Task: estimate the DFT-r2SCAN result for Zn6InGa8 in R-3.
Answer: real permittivity ε′ at 633 nm -41 and imaginary permittivity ε″ at 633 nm 33

Q: What does DFT-r2SCAN give for Hf3Zr2Bi2 in C2/m?
A: The real permittivity ε′ at 633 nm is 4.6 and the imaginary permittivity ε″ at 633 nm is 19.

Q: What does DFT-r2SCAN give for Ru2CrSb in Fm-3m?
A: The real permittivity ε′ at 633 nm is 19 and the imaginary permittivity ε″ at 633 nm is 27.

Task: estimate the DFT-r2SCAN result for Mg3Cu8Sn in R3m.
Answer: real permittivity ε′ at 633 nm -13 and imaginary permittivity ε″ at 633 nm 23

Task: estimate the DFT-r2SCAN result for Ag8Zn2Sn in P2/m.
Answer: real permittivity ε′ at 633 nm -17 and imaginary permittivity ε″ at 633 nm 15

Task: estimate the DFT-r2SCAN result for CaAu3In3 in Pmmn.
Answer: real permittivity ε′ at 633 nm -13 and imaginary permittivity ε″ at 633 nm 14

Task: estimate the DFT-r2SCAN result for Ag8BiSe6 in R-3.
Answer: real permittivity ε′ at 633 nm 15 and imaginary permittivity ε″ at 633 nm 6.2

Task: estimate the r2SCAN+rVV10 result for NaAg2PtBr8 in P2/m.
Answer: real permittivity ε′ at 633 nm 5.0 and imaginary permittivity ε″ at 633 nm 2.7

Task: estimate the DFT-r2SCAN result for NiPdPt2 in P4/mmm.
Answer: real permittivity ε′ at 633 nm -19 and imaginary permittivity ε″ at 633 nm 21

Task: estimate the DFT-r2SCAN result for Ba2MgAg3Al4 in P-4m2.
Answer: real permittivity ε′ at 633 nm -8.0 and imaginary permittivity ε″ at 633 nm 12

Task: estimate the DFT-r2SCAN result for ScCoGa2 in Pnma.
Answer: real permittivity ε′ at 633 nm 3.7 and imaginary permittivity ε″ at 633 nm 22

Q: What does DFT-r2SCAN give for Yb2PdGe6 in Cmce?
A: The real permittivity ε′ at 633 nm is 7.3 and the imaginary permittivity ε″ at 633 nm is 22.

Task: estimate the DFT-r2SCAN result for Ba3Nb2O7 in I4/mmm.
Answer: real permittivity ε′ at 633 nm 0.07 and imaginary permittivity ε″ at 633 nm 0.34

Task: estimate the DFT-r2SCAN result for Sr4Zn3Si5 in P-6m2.
Answer: real permittivity ε′ at 633 nm 2.5 and imaginary permittivity ε″ at 633 nm 14

Task: estimate the DFT-r2SCAN result for BaSr2CaPt in P4/mmm.
Answer: real permittivity ε′ at 633 nm -8.1 and imaginary permittivity ε″ at 633 nm 7.3

Q: What does DFT-r2SCAN give for Sc2AsSe in R-3m?
A: The real permittivity ε′ at 633 nm is 6.0 and the imaginary permittivity ε″ at 633 nm is 5.0.

Q: What does DFT-r2SCAN give for SrRhZnSn2 in P4/nmm?
A: The real permittivity ε′ at 633 nm is -2.5 and the imaginary permittivity ε″ at 633 nm is 20.

Task: estimate the DFT-r2SCAN result for Ca2Au3 in P4/mbm.
Answer: real permittivity ε′ at 633 nm -11 and imaginary permittivity ε″ at 633 nm 12

Task: estimate the DFT-r2SCAN result for Hf4ZrZn in P4/mmm.
Answer: real permittivity ε′ at 633 nm -0.51 and imaginary permittivity ε″ at 633 nm 18

Q: What does DFT-r2SCAN give for Sc2Cu6Zn in P-3m1?
A: The real permittivity ε′ at 633 nm is -11 and the imaginary permittivity ε″ at 633 nm is 12.

Q: What does DFT-r2SCAN give for Y8CuSe4S3 in R-3m?
A: The real permittivity ε′ at 633 nm is -3.6 and the imaginary permittivity ε″ at 633 nm is 6.4.

Q: What does DFT-r2SCAN give for La2Mg4CuAg in Amm2?
A: The real permittivity ε′ at 633 nm is -13 and the imaginary permittivity ε″ at 633 nm is 22.

Q: What does DFT-r2SCAN give for Ti4CuSnC2 in P-6m2?
A: The real permittivity ε′ at 633 nm is 4.7 and the imaginary permittivity ε″ at 633 nm is 20.

Q: What does DFT-r2SCAN give for DyRuAsO in P4/nmm?
A: The real permittivity ε′ at 633 nm is 17 and the imaginary permittivity ε″ at 633 nm is 13.